- amorphous Zr66.7Ni33.3: DFT-r2SCAN (remark: a learned potential made the glass; this method failed its lab check) total thermal conductivity at 600 K 9.72 W/(m K)
- amorphous Ni66Hf28Si6: DFT-r2SCAN (remark: a learned potential made the glass; this method failed its lab check) total thermal conductivity at 100 K 1.88 W/(m K), total thermal conductivity at 150 K 2.68 W/(m K), total thermal conductivity at 200 K 3.47 W/(m K), total thermal conductivity at 250 K 4.25 W/(m K), total thermal conductivity at 400 K 6.61 W/(m K), total thermal conductivity at 500 K 8.18 W/(m K)
- amorphous W50N30Si20: DFT-r2SCAN (remark: a learned potential made the glass; this method failed its lab check) total thermal conductivity at 600 K 5.73 W/(m K)
- amorphous Ni0.5B0.35Ta0.15 alloy: DFT-r2SCAN (remark: a learned potential made the glass; this method failed its lab check) total thermal conductivity at 100 K 1.79 W/(m K), total thermal conductivity at 150 K 2.57 W/(m K), total thermal conductivity at 200 K 3.29 W/(m K), total thermal conductivity at 250 K 4.00 W/(m K), total thermal conductivity at 400 K 6.06 W/(m K), total thermal conductivity at 500 K 7.42 W/(m K)
- amorphous Mo0.61Cu0.23Al0.16 alloy: DFT-r2SCAN (remark: a learned potential made the glass; some cells are partly ordered; this method failed its lab check) total thermal conductivity at 600 K 11.1 W/(m K)
- amorphous W71Mg29: DFT-r2SCAN (remark: a learned potential made the glass; the alloy has partly unmixed; some cells are partly ordered; this method failed its lab check) total thermal conductivity at 600 K 9.41 W/(m K)